DFT results

According to r²SCAN, Li3AuO3 (P4_2/mnm) has an ε_s of 12.3.